Simulation summary

| Crystal | Space group | Case | Functional | Remark | Result |
|---|---|---|---|---|---|
| Na₂Li₂PaSe₄ | C2/m, monoclinic | - | DFT (r2SCAN) | - | Nv at 300 K 9.8e+20 cm^-3; separation of the two highest valence bands in the VBM spin channel 1.69 eV; magnitude of the VBM offset between spin channels 1.65 eV |
| beta-V₃S | - | - | DFT (r2SCAN) | - | degree of current spin polarization (negative when minority-spin dominated) 0.00 %; min. plasma freq. over all directions 1.80 eV; ωp (maximum over directions) 1.99 eV; ρλ product 25.9 10⁻¹⁶ Ω m²; minimum ρλ over the transport axes 25.1 10⁻¹⁶ Ω m²; resistivity × electron MFP, worst axis 26.3 10⁻¹⁶ Ω m² |
| La₃CuCl₃ | I4₁32, cubic | - | r²SCAN+rVV10 | - | volume 29.0 Å³ per atom |
| Li₃Ni₅O₁₀ | P1, triclinic | - | r²SCAN+U | - | max. atomic moment 1.65 μ_B; Js 0.00 T; ferromagnetic stabilization energy relative to the lowest competing magnetic order -2 meV per magnetic atom |
| Fm-3m PbSe(100) on Fm-3m CaTe(100), fit 2 | - | - | r²SCAN+rVV10 with HSE06 band edges | - | valence band offset Ev(PbSe) − Ev(CaTe) 0.151 eV; conduction band offset Ec(PbSe) − Ec(CaTe) -1.56 eV |
| Cu₂Se | C2/m, monoclinic | - | r²SCAN+rVV10 | - | reflectance at 450 nm 35 %; reflectance at 550 nm 39 %; reflectance at 633 nm 44 %; reflectance at 650 nm 44 % |
| Cs2LiCuCl4 | Fddd | - | r²SCAN+rVV10 | - | absolute value of eQV_zz/h at the lithium nucleus 0.0075 MHz; highest nuclear quadrupole resonance frequency of lithium 0.0038 MHz; main component Vzz of the EFG tensor at Cu 0.68 ×10²¹ V/m²; EFG asymmetry parameter η at the Cu site 0.18; absolute value of eQV_zz/h at the copper nucleus 3.64 MHz; highest nuclear quadrupole resonance frequency of copper 1.83 MHz |
| half-Heusler HfIrSb | F-43m | electrons | HSE06 with spin–orbit coupling | - | Seebeck coefficient at 900 K and a carrier concentration of 1e+18 cm⁻³ -538 μV/K; Seebeck coefficient at 900 K and a carrier concentration of 1e+19 cm⁻³ -346 μV/K; Seebeck coefficient at 900 K and a carrier concentration of 1e+20 cm⁻³ -198 μV/K; Seebeck coefficient at 900 K and a carrier concentration of 1e+21 cm⁻³ -164 μV/K |
| Nb₂Se₉ | P1̄, triclinic | P_Se center, 2i Wyckoff site with reduced coordinates (0.08, 0.84, 0.17) | r²SCAN+rVV10 with HSE06 band edges | - | ZPL (h⁺ capture at q = -1) 0.83 eV; structural relaxation energy after a defect of charge -1 captures a hole 0.22 eV; mean phonon energy Eph for capture of a hole by the -1 charge state 28 meV; lower bound on the electron–phonon coupling strength (Huang–Rhys S) for hole capture at defect charge -1 7.6; crossing-point barrier for nonradiative multiphonon hole capture by the center in charge state -1 0.43 eV; emission peak energy for radiative hole capture in charge state -1 0.61 eV |
| In₂Al₄N₃P₃ | P3m1, trigonal | fixed In₂Al₄N₃As₃ cell | DFT (PBEsol) | - | DOS within ~0.4 eV of EF 0.064 states/eV per atom |
| SrMg7Ag5 | Imm2 | - | DFT (r2SCAN) | - | absorptive part of the interband relative permittivity at 3 eV 4.6; absorptive part of the interband relative permittivity at 5 eV 2.7 |
| LaAlS₃ | R3̄c, rhombohedral | - | DFT (r2SCAN) | - | formation energy -1.81 eV atom⁻¹ |
| Rb3Bi2As5 | P41 | - | r²SCAN+rVV10 | - | volume 36.0 Å³ per atom |
| Ni₅GeSb | P4/mmm, tetragonal | - | DFT (r2SCAN) | - | elastic modulus c11 222 GPa; elastic modulus c12 122 GPa; elastic modulus c13 157 GPa; elastic modulus c33 246 GPa; elastic modulus c44 85.4 GPa; elastic modulus c66 83.9 GPa |
| cubic Si(100)/orthorhombic BaI₂(100) stack | - | - | r²SCAN+rVV10 | - | work of separation per unit area 0.77 J/m2; shortest distance across the interface 2.67 Å; potential step due to the interface dipole 0.62 eV |
| VPt7 | I4/mmm | - | DFT (r2SCAN) | - | free-carrier plasma frequency 4.49 eV; square root of the mean-square Fermi velocity 3.15 ×10⁵ m/s; ρλ 8.87 ×10⁻¹⁶ Ω m²; min. plasma freq. 3.33 eV; highest plasma frequency ωp in any direction 4.97 eV; ρλ product along the best axis 7.52 ×10⁻¹⁶ Ω m² |
| NaOsO₃ | Pnma, orthorhombic | - | r²SCAN and HSE06 | - | low-frequency dielectric constant 31.7 |
| Nb₄Ru₅Al | P4/mmm, tetragonal | - | PET-OMat-S (machine-learned potential) | - | lowest zone-center optical phonon frequency (negative if imaginary) -30.67 cm^-1 |
| Ba₂Pt₄Zn₃Ge | P4̄m2, tetragonal | - | DFT (r2SCAN) | - | mean Bader effective charge QB of Ba 1.32 e; mean Bader effective charge QB of Pt -1.03 e; mean Bader effective charge QB of Zn 0.39 e; mean Bader effective charge QB of Ge 0.29 e |
| Pb₄Sn₃S₇ | Imm2, orthorhombic | - | HSE12 | - | volume 25.7 Å³ per atom |
| arsenopyrite-type RuSbS | - | F_S center | r²SCAN with HSE06 band edges | - | PL band width W(300 K) for hole capture by the -1 state 0.26 eV |
| LiBa₂AlO₄ | P2₁/m, monoclinic | - | DFT (r2SCAN) | - | electron effective mass 0.95 m₀ |
| LaCrSe3 | Pnma | (010) surface, 5.9 Å film | DFT (PBEsol) | - | work function 4.79 eV |
| MgV3Si2O8 | C2/c | - | r²SCAN+U | - | bulk modulus 199 GPa |
| Sc₄AuIn₃ | P4/mmm, tetragonal | - | DFT (r2SCAN) | - | bulk modulus 77 GPa |
| SbAsTeSe2 | R3m | electrons | HSE06 with spin–orbit coupling | - | Seebeck coefficient at 300 K and a carrier concentration of 1e+18 cm⁻³ -229 μV/K; Seebeck coefficient at 300 K and a carrier concentration of 1e+19 cm⁻³ -94 μV/K; Seebeck coefficient at 300 K and a carrier concentration of 1e+20 cm⁻³ -58 μV/K |
| Zn₈Si | I4/mmm, tetragonal | - | DFT (r2SCAN) | - | absorptive part of the interband relative permittivity at 0.5 eV 144; absorptive part of the interband relative permittivity at 0.75 eV 72; absorptive part of the interband relative permittivity at 1 eV 40; absorptive part of the interband relative permittivity at 1.25 eV 24; absorptive part of the interband relative permittivity at 1.5 eV 15; absorptive part of the interband relative permittivity at 2 eV 11 |
| Y₃SiC | Pm3̄m, cubic | - | MACE-MPA-0 (machine-learned potential) | - | formation energy -0.50 eV atom⁻¹ |
| In₂AlF₉ | P321, trigonal | - | DFT (r2SCAN) | signs depend on the cell's orientation | electronic contribution to the Pockels coefficient r41 0.00 pm/V; electronic contribution to the Pockels coefficient r11 0.09 pm/V |
| K2Cu2GeS4 | P2/c | - | DFT (r2SCAN) | - | absolute value of eQV_zz/h at the germanium nucleus 5.26 MHz; highest nuclear quadrupole resonance frequency of germanium 0.810 MHz |
| KLi2SbI6 | R-3 | - | r²SCAN+rVV10 | - | electron effective mass 4.10 m₀ |
| RbLaMo₂O₈ | P4/nnc, tetragonal | - | DFT (r2SCAN) | - | ωLO,max 927 cm^-1 |